Simulation summary

Gd3PdAl3Ge2 (No. 189) by r2SCAN -> net magnetic moment per formula unit 0.00 μB